DFT (r2SCAN) run on Sc3InS6 (R3) (remark: signs depend on the cell's orientation) finished: second-harmonic coefficient (d33) = -9.16 pm/V, second-harmonic coefficient (d22) = 9.01 pm/V, second-harmonic coefficient (d31) = -1.73 pm/V, second-harmonic coefficient (d11) = 0.70 pm/V
DFT (r2SCAN) run on La3RhAg intermetallic (#63) (remark: metallic, and in good metals electrons carry most of the heat) finished: bulk over shear modulus = 4.01, longitudinal sound speed = 2.87 km/s, transverse sound speed = 1.24 km/s, mean sound speed = 1.40 km/s, Debye temperature = 136 K, minimum lattice thermal conductivity = 0.31 W/(m K)
hybrid DFT (HSE06) run on LiSCN (Pnma), (111) surface, ending in half a plane of N over C, from the bulk band edges finished: surface ionization energy = 6.6 eV
DFT (r2SCAN) run on TaNi4Ir intermetallic (#216) finished: mean spins with what they induce (Ni) = 0.37 μB, mean spins with what they induce (Ir) = 0.19 μB
r²SCAN+rVV10 run on hexagonal Nb3Te4(10-10) deposited on rhombohedral PrAlO3(11-20), lattice match 2 finished: shortest distance across = 1.92 Å, interface dipole = 0.120 eV
DFT-PBEsol run on pyrochlore Ca2Sb2O7, neutral Ca monovacancy (V_{Ca}), 44-atom cell, from the pure elements finished: formation energy = 9.3 eV
DFT (r2SCAN) run on BiScS3 (bismuth scandium sulfide) (#161) (remark: signs depend on the cell's orientation) finished: Pockels coefficient (r13) = 5.29 pm/V, Pockels coefficient (r33) = 4.87 pm/V, Pockels coefficient (r22) = 4.20 pm/V, Pockels coefficient (r51) = 3.28 pm/V
DFT (r2SCAN) run on Zn3(BO3)(PO4) (P-6) finished: electron effective mass = 0.46 electron masses
r²SCAN+U run on NiSc2NpO8 (nickel scandium neptunium oxide) (#12) finished: electron density of states mass = 0.93 m_e, effective density of conduction states at 300 K = 2.2e+19 per cm³, distance to the next conduction band of its spin = 0.09 eV, distance to the conduction bottom of the other spin = 0.19 eV, hole mass = 3.1 m_e, hole density of states mass = 3.5 m_e
r²SCAN+D3(BJ)-ATM run on TiSiO4 (P-421m) finished: hole mass (harmonic mean over directions) = 1.831 m_e
hybrid DFT (HSE06) run on CdIn4As4Se (#160), Cd-site Y (Y_{Cd}) finished: transition level above valence band (+1/0) = 0.43 eV, transition level below conduction band (+1/0) = 0.00 eV
r²SCAN+rVV10 run on BaCuVTe3 (Cmcm) finished: sizes of spin moments (with spin-orbit coupling, V) = 2.33 μB, net spin moment (with spin-orbit coupling) = 2.16 μB per formula unit
DFT-PBEsol run on SrCuPb intermetallic (#194) finished: lowest optical phonon at the zone centre (negative if imaginary) = 46.92 cm⁻¹
DFT (r2SCAN) run on AgCu2AlSe4 (silver copper aluminum selenide) (#121) finished: mean Bader charge (Ag) = 0.36 e, mean Bader charge (Cu) = 0.51 e, mean Bader charge (Al) = 2.19 e, mean Bader charge (Se) = -0.89 e
DFT (r2SCAN) run on α-PbO2-type CaCl2 finished: transverse speed of sound in a polycrystal = 2.305 km/s, elastic Debye temperature = 254.2 K
DFT (r2SCAN) run on Sc3Pt4In intermetallic (#51) finished: volume = 18 Å³ per atom